Simulation summary

1. zinc-blende GaP (space group F-43m): DFT-PBEsol cell volume V 160.9 Å³, number of formula units Z 4, volume per atom 20.12 Å³
2. La9Co2NiBi3 (space group P-3m1): DFT-r2SCAN unit cell volume 459.4 Å³, number of formula units Z 1
3. BaMg30B42 (space group P-62m): DFT-r2SCAN unit-cell volume 891.3 Å³, number of atoms in the cell 73
4. Mo2ReSiC (space group Cmcm): DFT-r2SCAN cell volume V (Z = 4) 258.8 Å³
5. nickel disilicide (space group Fm-3m): DFT-PBE cell volume (Z = 4) 161.3 Å³
6. TaMnB4 (space group Pmmm): DFT-PBEsol unit cell volume (Z = 1) 50.20 Å³
7. C4H9PO4S (space group Pc): MACE-MPA-0+D3(BJ) (machine-learned potential) unit cell volume 427.1 Å³, number of formula units Z 2, volume per atom 11.24 Å³
8. GeHfO3 (space group P4mm): PET-OMAD-S (machine-learned potential) conventional cell volume (5 atoms) 67.24 Å³
9. BaSrOTe (space group Cmcm): r2SCAN+rVV10 unit cell volume (16 atoms) 485.8 Å³
10. CaZrNb2O8 (space group I-4m2): MACE-MPA-0 (machine-learned potential) unit-cell volume 346.2 Å³, number of formula units Z 2
11. La2AgAu4Si3 (space group P-4m2): DFT-r2SCAN volume of the unit cell 203.6 Å³, number of formula units Z 1
12. In2GaAlSb4 (space group Pm): DFT-PBE unit cell volume 266.0 Å³, number of formula units Z 1, volume per atom 33.25 Å³
13. lanthanum nickel manganite (space group P6_3/mmc): r2SCAN+rVV10 cell volume V (20 atoms) 245.0 Å³
14. cesium magnesium bromide (space group P6_3/mmc): PET-OMat-S (machine-learned potential) unit cell volume 351.3 Å³, number of formula units Z 2
15. BaSrGa (space group F-43m): HISS unit cell volume 518.8 Å³, number of formula units Z 4
16. Mg4Au8Al3Si (space group Pm-3m): SevenNet-l3i5 (machine-learned potential) volume of the unit cell (16 atoms) 275.8 Å³
17. tin ditelluride (space group I-42d): r2SCAN+rVV10 volume of the unit cell 450.7 Å³, number of atoms in the cell 12
18. CsSnIBr2 perovskite (space group P4/mmm): PET-OMat-S (machine-learned potential) cell volume (Z = 1) 220.0 Å³
19. magnesium gallate (space group R3m): DFT-r2SCAN unit-cell volume (hexagonal axes) 430.1 Å³, number of atoms in the cell 42
20. LiTiOF3 (space group Pc): r2SCANh volume of the unit cell 127.8 Å³, number of atoms in the cell 12
21. Sr2Mn3CuO6 (space group Fmmm): PBE+U cell volume V (96 atoms) 1309 Å³, volume per atom 13.64 Å³
22. Ca3BiClBr2 (space group P4/mmm): SCAN unit-cell volume (Z = 1) 224.9 Å³, volume per atom 32.13 Å³
23. SrCrSb (space group P4/nmm): r2SCAN+rVV10 volume of the unit cell (6 atoms) 163.3 Å³
24. Tl2HfCl2Br4 (space group C2/m): DFT (LDA) unit-cell volume (18 atoms) 493.5 Å³